DFT results

CaSiTeO6 (space group P312, No. 149) by HSE06 with spin-orbit coupling where it matters, at 300 K -> electron density-of-states effective mass (HSE06) 0.56 mₑ